Au2Ag5Ba4 (P2/m) | DFT-r2SCAN | ΔE_hull 67 meV/atom | cohesive energy per atom 3.06 eV atom⁻¹ | N(EF) 0.24 per eV per atom | unrenormalised electronic heat capacity coefficient 6.1 mJ/(mol K²) | ρ 7.30 g/cm3 | formation energy with SOC -0.390 eV atom⁻¹
RhYGe (P-62m) | DFT-r2SCAN | ΔE_hull 30 meV/atom | cohesive energy per atom 5.50 eV atom⁻¹ | N(EF) 0.30 per eV per atom | unrenormalised electronic heat capacity coefficient 2.16 mJ/(mol K²) | ρ 7.91 g/cm3
Ti2Zn2GaAl (P-6m2) | DFT-r2SCAN | ΔE_hull 43 meV/atom | cohesive energy per atom 3.49 eV atom⁻¹ | N(EF) 0.35 per eV per atom | unrenormalised electronic heat capacity coefficient 4.92 mJ/(mol K²) | ρ 5.89 g/cm3
Al5Rh6Mn (Cmmm) | DFT-r2SCAN | ΔE_hull 0.0 meV/atom | cohesive energy per atom 5.56 eV atom⁻¹ | N(EF) 0.15 per eV per atom | unrenormalised electronic heat capacity coefficient 4.3 mJ/(mol K²) | ρ 8.38 g/cm3
VNiSb2 (Pnma) | DFT-r2SCAN | ΔE_hull 153 meV/atom | cohesive energy per atom 3.72 eV atom⁻¹ | N(EF) 0.43 per eV per atom | unrenormalised electronic heat capacity coefficient 4.08 mJ/(mol K²) | ρ 8.00 g/cm3 | formation energy with SOC -0.109 eV atom⁻¹
Ni12Zr (I4/mmm) | DFT-r2SCAN | ΔE_hull 62 meV/atom | cohesive energy per atom 4.81 eV atom⁻¹ | N(EF) 1.22 per eV per atom | unrenormalised electronic heat capacity coefficient 37.4 mJ/(mol K²) | ρ 8.87 g/cm3
ZnRhNb14 (Cmmm) | DFT-r2SCAN | ΔE_hull 39 meV/atom | cohesive energy per atom 6.13 eV atom⁻¹ | N(EF) 0.85 per eV per atom | unrenormalised electronic heat capacity coefficient 32.0 mJ/(mol K²) | ρ 8.72 g/cm3
GaPd2Gd (Pnma) | DFT-r2SCAN | ΔE_hull 0.0 meV/atom | cohesive energy per atom 4.65 eV atom⁻¹ | N(EF) 0.52 per eV per atom | unrenormalised electronic heat capacity coefficient 4.88 mJ/(mol K²) | ρ 9.88 g/cm3
HfNbIn2 (P4/mmm) | DFT-r2SCAN | ΔE_hull 30 meV/atom | cohesive energy per atom 4.57 eV atom⁻¹ | N(EF) 0.44 per eV per atom | unrenormalised electronic heat capacity coefficient 4.16 mJ/(mol K²) | ρ 10.24 g/cm3 | formation energy with SOC -0.173 eV atom⁻¹
AuPtMgLa (R3m) | DFT-r2SCAN | ΔE_hull 15 meV/atom | cohesive energy per atom 4.62 eV atom⁻¹ | N(EF) 0.42 per eV per atom | unrenormalised electronic heat capacity coefficient 3.96 mJ/(mol K²) | ρ 10.28 g/cm3 | formation energy with SOC -0.924 eV atom⁻¹
InFeHf2 (P4/mmm) | DFT-r2SCAN | ΔE_hull 51 meV/atom | cohesive energy per atom 5.14 eV atom⁻¹ | N(EF) 0.33 per eV per atom | unrenormalised electronic heat capacity coefficient 3.12 mJ/(mol K²) | ρ 11.63 g/cm3 | formation energy with SOC -0.198 eV atom⁻¹
FePdAgAu (P4mm) | DFT-r2SCAN | ΔE_hull 60 meV/atom | cohesive energy per atom 3.81 eV atom⁻¹ | N(EF) 0.54 per eV per atom | unrenormalised electronic heat capacity coefficient 5.12 mJ/(mol K²) | ρ 12.46 g/cm3 | formation energy with SOC -0.054 eV atom⁻¹
HfNiPdZn (F-43m) | DFT-r2SCAN | ΔE_hull 60 meV/atom | cohesive energy per atom 4.66 eV atom⁻¹ | N(EF) 0.54 per eV per atom | unrenormalised electronic heat capacity coefficient 5.08 mJ/(mol K²) | ρ 11.41 g/cm3 | formation energy with SOC -0.514 eV atom⁻¹
Zn2PdMg8 (C2/m) | DFT-r2SCAN | ΔE_hull 31 meV/atom | cohesive energy per atom 2.06 eV atom⁻¹ | N(EF) 0.27 per eV per atom | unrenormalised electronic heat capacity coefficient 7.0 mJ/(mol K²) | ρ 3.36 g/cm3
InMoS2 (P63/mmc) | r2SCAN+rVV10 | ΔE_hull 77 meV/atom | cohesive energy per atom 4.37 eV atom⁻¹ | N(EF) 0.39 per eV per atom | unrenormalised electronic heat capacity coefficient 3.68 mJ/(mol K²) | ρ 5.73 g/cm3
Pu3CaBr8 (R-3m) | r2SCAN+rVV10 | ΔE_hull 44 meV/atom | cohesive energy per atom 3.99 eV atom⁻¹ | N(EF) 0.18 per eV per atom | unrenormalised electronic heat capacity coefficient 5.0 mJ/(mol K²) | ρ 5.82 g/cm3 | formation energy with SOC -1.812 eV atom⁻¹
RuFe3 (P4/mmm) | DFT-r2SCAN | ΔE_hull 16 meV/atom | cohesive energy per atom 5.06 eV atom⁻¹ | N(EF) 0.70 per eV per atom | unrenormalised electronic heat capacity coefficient 6.64 mJ/(mol K²) | ρ 8.99 g/cm3
CsCuCrTeSe2 (P21/m) | r2SCAN+rVV10 | ΔE_hull 24 meV/atom | cohesive energy per atom 3.55 eV atom⁻¹ | N(EF) 0.27 per eV per atom | unrenormalised electronic heat capacity coefficient 3.78 mJ/(mol K²) | ρ 5.55 g/cm3 | formation energy with SOC -0.786 eV atom⁻¹
BaVSe3 (Cmc21) | r2SCAN+rVV10 | ΔE_hull 0.0 meV/atom | cohesive energy per atom 4.54 eV atom⁻¹ | N(EF) 0.04 per eV per atom | unrenormalised electronic heat capacity coefficient 0.50 mJ/(mol K²) | ρ 5.65 g/cm3
ordered YNi2As0.5P1.5 (P-4m2) | DFT-r2SCAN | ΔE_hull 79 meV/atom | cohesive energy per atom 4.98 eV atom⁻¹ | N(EF) 0.34 per eV per atom | unrenormalised electronic heat capacity coefficient 4.00 mJ/(mol K²) | ρ 6.61 g/cm3
Ga2ZnCoLa (P4/mmm) | DFT-r2SCAN | ΔE_hull 127 meV/atom | cohesive energy per atom 3.58 eV atom⁻¹ | N(EF) 0.16 per eV per atom | unrenormalised electronic heat capacity coefficient 1.85 mJ/(mol K²) | ρ 6.97 g/cm3
Ni2Ge (P4/nmm) | DFT-r2SCAN | ΔE_hull 25 meV/atom | cohesive energy per atom 4.63 eV atom⁻¹ | N(EF) 0.26 per eV per atom | unrenormalised electronic heat capacity coefficient 1.86 mJ/(mol K²) | ρ 8.69 g/cm3
AlAgSc4 (C2/m) | DFT-r2SCAN | ΔE_hull 52 meV/atom | cohesive energy per atom 4.00 eV atom⁻¹ | N(EF) 0.63 per eV per atom | unrenormalised electronic heat capacity coefficient 8.94 mJ/(mol K²) | ρ 4.05 g/cm3
InAuHo (P-62m) | DFT-r2SCAN (remark: 4f levels left out) | ΔE_hull 0.0 meV/atom | N(EF) 0.32 per eV per atom | unrenormalised electronic heat capacity coefficient 2.31 mJ/(mol K²) | ρ 11.8 g/cm3 | formation energy with SOC -0.878 eV atom⁻¹
AgPt2Mg5 (Pbam) | DFT-r2SCAN | ΔE_hull 75 meV/atom | cohesive energy per atom 3.38 eV atom⁻¹ | N(EF) 0.28 per eV per atom | unrenormalised electronic heat capacity coefficient 5.28 mJ/(mol K²) | ρ 7.49 g/cm3 | formation energy with SOC -0.507 eV atom⁻¹
TcAg3Br2Cl6 (C2/m) | r2SCAN+rVV10 | ΔE_hull 12 meV/atom | cohesive energy per atom 2.99 eV atom⁻¹ | N(EF) 0.39 per eV per atom | unrenormalised electronic heat capacity coefficient 11.2 mJ/(mol K²) | ρ 4.59 g/cm3
Os3NiYb2 (R-3m) | DFT-r2SCAN | ΔE_hull 0.0 meV/atom | cohesive energy per atom 5.76 eV atom⁻¹ | N(EF) 1.19 per eV per atom | unrenormalised electronic heat capacity coefficient 16.80 mJ/(mol K²) | ρ 16.06 g/cm3 | formation energy with SOC -0.301 eV atom⁻¹
CuPt9Nb2 (P4/mmm) | DFT-r2SCAN | ΔE_hull 11 meV/atom | cohesive energy per atom 6.21 eV atom⁻¹ | N(EF) 0.43 per eV per atom | unrenormalised electronic heat capacity coefficient 12.1 mJ/(mol K²) | ρ 18.18 g/cm3 | formation energy with SOC -0.529 eV atom⁻¹
Zn2PtMg (Pnma) | DFT-r2SCAN | ΔE_hull 23 meV/atom | cohesive energy per atom 3.11 eV atom⁻¹ | N(EF) 0.35 per eV per atom | unrenormalised electronic heat capacity coefficient 3.28 mJ/(mol K²) | ρ 8.64 g/cm3 | formation energy with SOC -0.512 eV atom⁻¹
Sr2Pd4BiAs3 (P-4m2) | DFT-r2SCAN | ΔE_hull 66 meV/atom | cohesive energy per atom 3.84 eV atom⁻¹ | N(EF) 0.45 per eV per atom | unrenormalised electronic heat capacity coefficient 10.6 mJ/(mol K²) | ρ 8.08 g/cm3 | formation energy with SOC -0.741 eV atom⁻¹
RuMgSi (P4/nmm) | DFT-r2SCAN | ΔE_hull 11 meV/atom | cohesive energy per atom 4.73 eV atom⁻¹ | N(EF) 0.39 per eV per atom | unrenormalised electronic heat capacity coefficient 2.76 mJ/(mol K²) | ρ 5.10 g/cm3
Fe7B3 (P6_3mc) | DFT-r2SCAN | ΔE_hull 67 meV/atom | cohesive energy per atom 5.28 eV atom⁻¹ | N(EF) 0.36 per eV per atom | unrenormalised electronic heat capacity coefficient 8.6 mJ/(mol K²) | ρ 7.35 g/cm3